Calculated properties

WC run on orthorhombic Mn2CuAl in Pmmm, no. 47 (remark: another spin order may be lower) finished: magnetic moment per formula unit = 5.29 μB